DFT results

1. DyRhSn (space group P-62m, No. 189): DFT-r2SCAN mean interband ε2 from 800 to 2500 nm 20
2. Mo3B2(201) [P4/mbm]/B6P(10-11) [R-3m] interface: r²SCAN+rVV10 with HSE06 band edges (remark: this method failed a lab check: a barrier's change between two metals on one substrate) electron barrier 1.47 eV, hole barrier 1.73 eV
3. AgAuLa2O4 (space group P2, No. 3), (2,2) superlattice: SevenNet-0+D3(BJ) (machine-learned potential) bulk modulus 98 GPa
4. Pb4S4SeZn (space group R3m, No. 160): r²SCAN+rVV10 mean electron mass 0.81 electron masses
5. HfPd5Zn4 (space group P4/mmm, No. 123): DFT-r2SCAN interband ε2 (3 eV) 7.9, interband ε2 (5 eV) 7.5
6. CoFeGe4 (space group I4/mcm, No. 140): r²SCAN+SOC orbital moments (spins along c, Fe) 0.078 μB
7. LaNi3Si (space group P4mm, No. 99): DFT-PBEsol lowest optical phonon at the zone centre (negative if imaginary) 93.47 cm⁻¹
8. Cl6Cu2Te (space group R-3, No. 148): DFT-HSE06 computed least direct gap 2.79 eV, computed band gap with spin-orbit coupling 2.29 eV, computed least direct gap with spin-orbit coupling 2.46 eV
9. AsBaO5Sc (space group C2/c, No. 15): DFT-r2SCAN electrons per atom (filled shells, Ba 5p) 5.9, band centre from the valence band top (filled shells, Ba 5p) -10.49 eV, electrons per atom (filled shells, Sc 3d) 1.2, band centre from the valence band top (filled shells, Sc 3d) -2.25 eV, electrons per atom (filled shells, As 4s) 0.5, band centre from the valence band top (filled shells, As 4s) -8.69 eV
10. H3Sm (space group P-3c1, No. 165), (10-11) face, 2 H termination above H and Sm, from the bulk band edges: DFT-r2SCAN (remark: 4f levels left out) surface electron affinity 4.02 eV
11. Ga2Se3 (space group I41md, No. 109): r²SCAN+rVV10 energy of formation -0.67 eV per atom [experiment: Ga2Se3 (cubic, F-43m): formation enthalpy -0.8474 eV/atom (298 K)]
12. OSb2Se2 (space group C2/m, No. 12), absolute temperature 300 K: r²SCAN+rVV10 median speed (heat carriers along the best direction) 1.9 km/s, median lifetime (heat carriers along the best direction) 5.3 ps
13. ErPt2 on top of AlGaAs2(001): DFT-r2SCAN interface energy 0.51 J/m²
14. HfO4Si (space group I41/amd, No. 141), vacant silicon site next to phosphorus on the silicon site (Vac_Si–P_Si): PBE0 (remark: P_Si–v_Si can rearrange into a lower defect; v_Si can rearrange into a lower defect) binding energy (positive if they attract) (P_Si(+1) + v_Si(-1) → P_Si–v_Si(0)) 0.35 eV
15. AlLaZn (space group Imma, No. 74): DFT-r2SCAN electrons per atom (filled shells, La 5d) 2.6, band centre from the Fermi level (filled shells, La 5d) -1.93 eV, electrons per atom (filled shells, La 4f) 0.2, band centre from the Fermi level (filled shells, La 4f) -1.20 eV, electrons per atom (filled shells, Zn 3d) 9.9, band centre from the Fermi level (filled shells, Zn 3d) -7.23 eV
16. Pd6PtAg5 (space group Immm): DFT-r2SCAN permittivity at 633 nm (ε1) -9.0, permittivity at 633 nm (ε2) 16
17. Mo0.25W0.75Se2/InSe heterobilayer: HSE06 with r²SCAN's spin-orbit shift computed lower sheet's gap 2.39 eV, computed upper sheet's gap 1.74 eV
18. rock-salt MgS, diffusion of interstitial magnesium, ion charge: 2, path: the easiest: HSE06 on a learned potential's paths migration barrier 0.51 eV
19. NbO5Ta3 (space group Cm, No. 8): MACE-MPA-0 (machine-learned potential) (remark: doubtful: it relaxed to a cell whose proportions differ from the given one's by over 8%) lowest optical phonon at the zone centre (negative if imaginary) 92.61 cm⁻¹
20. Co4CuRhTi2 (space group P4/mmm, No. 123), (1,1) superlattice: DFT (LDA) (remark: doubtful) energy of formation -0.37 eV per atom
21. Hg0.1875Cd0.8125S0.0625Te0.9375–Hg0.625Zn0.3125Cd0.0625Te heterointerface, pseudomorphic on Hg0.1875Mg0.8125Te(001): HSE06+SOC electron barrier from the first layer into the second -0.281 eV, hole barrier from the first layer into the second -0.279 eV, computed first layer's gap 0.875 eV, computed second layer's gap 0.315 eV
22. Ba2BeP2 (space group Ibam, No. 72): DFT-r2SCAN r2SCAN gap without the coupling 0.74 eV
23. SrTe2Zn (space group I4/mcm, No. 140): DFT-r2SCAN density 5.77 g/cm³, energy above competing phases 136 meV/atom, cohesive energy 3.12 eV/atom
24. Se3Sn2Sr (space group Pmc21, No. 26): r²SCAN+rVV10 shifted to the HSE06 gap computed onset above band gap 0.50 eV, onset of direct absorption at 10 per μm 1.84 eV, direct absorption at 589 nm 21 per μm, efficiency of an ideal solar cell 0.5 μm thick by direct absorption 17.2 %